Computed values

Crystal & Space group & System & Theory & Remark & Result \\
\hline
Ta2AlCo5 & C222 & +2.4% uniaxial strain along [100], other dimensions held & OFR2 & - & electronic density of states near the Fermi level (within about 0.2 eV) 0.808 states/eV per atom; near-EF spin polarization -38.78 %; max. atomic spin moment ms 1.258 μB \\
IrVO5 & Pnma & - & r2SCAN+U & - & net magnetic moment μ 0.0 Bohr magnetons per atom \\
Ca2Ge2Sb & P4/mbm & - & r2SCAN+rVV10 & - & density of states at the Fermi energy including spin-orbit interaction 0.22 per eV per atom \\
W0.257Mo0.743Se2 & R3m & configurationally random alloy & HSE & - & calculated band-gap energy 1.4 eV \\
cubic indium oxide & - & Sn_In-C_O & r²SCAN & C_O–Sn_In(+7) has rearranged away from the named sites; C_O–Sn_In(+7) may not be converged; C_O(+6) may not be converged & Eb (C_O⁶⁺ + Sn_In⁺ -> (C_O–Sn_In)⁷⁺, energy cost of separating the pair) -2.39 eV \\
NaRhS2 & P-3m1 & (11-20) surface, 7.2 Å film & mTASK & - & surface electron affinity (EA) 3.5 eV \\
TlPd3O4 & Fm-3m & hole-type charge carriers & HSE06 with spin–orbit coupling & - & thermoelectric power at 600 K and a carrier density of 1e+18 cm⁻³ 706 μV K⁻¹; thermoelectric power at 600 K and a carrier density of 1e+19 cm⁻³ 508 μV K⁻¹; thermoelectric power at 600 K and a carrier density of 1e+20 cm⁻³ 312 μV K⁻¹; thermoelectric power at 600 K and a carrier density of 1e+21 cm⁻³ 136 μV K⁻¹ \\
Tl2Zr3S6 & C2/m & - & r²SCAN & - & average volume per atom 25 Å3/atom \\
CsV(SO4)2 & P-3 & at 300 K & r2SCAN+U & - & κ-weighted median phonon speed 2.3 km s⁻¹ \\
Na3AlAs2 & Ibam & - & SCAN & - & heat of formation -0.6 eV per atom \\
orthorhombic titanium digermanide (010) on hexagonal molybdenum disulfide (0001) & - & - & r2SCAN+rVV10 & - & shortest nearest-neighbour distance across the interface 2.88 Å; interface dipole -0.04 eV \\
NbOF & P2/m & - & HSE & the magnetic order is undecided & net magnetic moment μ 0.0 Bohr magnetons per atom \\
Ba4PtO6 & R-3c & - & r²SCAN & - & mass-specific isochoric heat capacity at 298 K 0.283 J/(g K) \\
MgGa4O7 & C2/c & - & r²SCAN & - & wavenumber of the most intense infrared band 570 1/cm; intensity of the strongest IR band 1169 km/mol; sum of IR intensities 6810 km/mol; wavenumber of the highest-lying longitudinal polar phonon 824 1/cm \\
Pd5Pt6Ga & Immm & - & r²SCAN & - & Ga 4p electron count per atom (filled states) 2.1; Ga 4p-band center vs. EF (occupied states) -4.64 eV \\
Cu7Ge & Fm-3m & O_i & GGA-PBEsol & - & volume occupied by a single inserted O atom 11.4 Å^3; total magnetic moment of the cell with one extra O atom relative to the pristine cell 0.00 μB \\
AtCl3 & Cmc21 & +3.6% shear strain between [100] and [001] & PET-MAD-S 1.6+D3(BJ) (machine-learned potential) & doubtful: it relaxed to a cell whose proportions differ from the given one's by over 8%; without LO-TO splitting & highest Γ-point phonon frequency 304 1/cm \\
BaCuSn3 & I4mm & - & r²SCAN & - & worst-axis resistivity scaling figure of merit ρ0 × λ 80.8 ×10⁻¹⁶ Ω m² \\
PbCu3O4 & Pc & - & optPBE-vdW & - & electronic density of states near the Fermi level (within about 0.4 eV) 0.710 states/eV per atom; near-EF spin polarization -13.76 %; max. atomic spin moment ms 0.299 μB \\
Sc6PuO12 & R-3 & - & r2SCAN+U & - & energy above the ground-state hull 38 meV atom⁻¹; theoretical density 5.23 g cm⁻³ \\
NaCr2RhO8 & C2/m & - & HSE & - & calculated Eg (direct) 2.32 eV; calculated electronic band gap Eg with SOC included 2.10 eV \\
ordered Cd0.5Zn0.5Te0.25Se0.75(30-1) & C2 & - & r2SCAN+rVV10 & - & surface energy σ 0.5 J/m² \\
Cd2Zn5Cl12 & P1 & - & r2SCAN+rVV10 & - & bulk modulus 15 GPa \\
FeI3Br4 & Imm2 & - & r2SCAN+U+rVV10 & - & calculated band-gap energy 1.1 eV \\